Simulation summary

| crystal | symmetry | system | functional | remark | result |
|---|---|---|---|---|---|
| Ba5Ga5Bi | P-6m2 | - | r2SCAN | - | formation energy per atom -0.67 eV atom⁻¹ |
| Ce3PdPt2Sn3 | P-62m | - | r2SCAN | - | Bader volume averaged over Ce sites 20.7 Å3; Bader volume averaged over Pd sites 21.2 Å3; Bader volume averaged over Pt sites 27.1 Å3; Bader volume averaged over Sn sites 23.9 Å3 |
| Cs3(NH3)4F3 | I-43d | - | r2SCAN | - | frequency of the most intense Raman mode 3323 cm⁻¹; area % of the strongest Raman peak 48; differential Raman cross section per unit volume of the strongest line 91 ×10⁻⁹ per cm per sr; Raman scattering efficiency integrated over the whole spectrum 190 ×10⁻⁹ per cm per sr; Tr(ε_∞)/3 2.33 |
| Sr6Mg7 | R-3m | - | r2SCAN | - | optical reflectivity R at 450 nm 63 %; optical reflectivity R at 550 nm 71 %; optical reflectivity R at 633 nm 78 %; optical reflectivity R at 650 nm 79 % |
| CuMgInTe3 | Cm | point defect H_i, in the growth environment that most promotes this defect | r2SCAN+rVV10 with HSE06 band edges | - | formation energy (E_F = E_g/2) 1.67 eV |
| ZnRh2Se4 | Fd-3m | point defect Zn_Rh | r2SCAN with HSE06 band edges | further charges may be stable | acceptor ionization energy (0/-) 0.52 eV; (0/-) defect level below the bottom of the conduction band 0.81 eV |
| TiV3SSe7 | Pm | - | OFR2 | - | density of states within about 0.4 eV of the Fermi energy 0.345 states/eV per atom; electron spin polarization in an energy window around E_F 33.27 %; highest spin magnetic moment among all atomic sites 1.024 μB |
| Ta2W2O11 | R-3m | point defect Zr_Ta, 1 out of 4 | rVV10 | - | total spin magnetic moment of the cell 1 μB; highest spin magnetic moment among all atomic sites 0.225 μB |
| strontium lithium nitridoaluminate (LiSrAl3N4) | P-1 | - | r2SCAN | - | Bader partial charge averaged over Li sites 0.87 e; Bader partial charge averaged over Sr sites 1.49 e; Bader partial charge averaged over Al sites 2.47 e; Bader partial charge averaged over N sites -2.44 e |
| Ti4B2N | Pmn21 | - | r2SCAN | - | atomic volume 11.3 A^3/atom |
| InSe (0001) [R3m]/CaF2 (111) [Fm-3m] heterointerface | - | - | r2SCAN+rVV10 with HSE06 band edges | - | valence band offset ΔE_v (positive if lower in CaF2) 4.01 eV; conduction band offset ΔE_c (positive if lower in CaF2) -4.35 eV |
| C10H8Br2Cl2CuN2 | P21/c | - | HSE06 | - | theoretical band gap 3.27 eV |
| WV2O6 | P42/mnm | point defect Mn_V, 1 out of 8 | HSE06 | doubtful: it includes the strain energy of another functional's geometry | energy of substitution 2.89 eV |
| zinc-blende mercuric telluride | - | - | Meep, on r2SCAN | - | polarization extinction ratio (PER) of the wire grid at 248 nm 25.1 dB; wire grid polarizer transmission (248 nm) 44 % |
| KYS2 (10-14) [R-3m]/ZnSnSb2 (110) [I-42d] heterointerface | - | - | r2SCAN+rVV10 with HSE06 band edges | - | valence band offset ΔE_v (positive if lower in ZnSnSb2) -1.88 eV; conduction band offset ΔE_c (positive if lower in ZnSnSb2) 1.01 eV |
| La2Pd3CuAs4 | P-4m2 | - | r2SCAN | - | ρ_calc 8.19 g cm⁻³ |